BaSr3Cu2O4Se2 (I4mm) by PBEsol+DMFT -> Sommerfeld coefficient 10.90 mJ/(mol K²)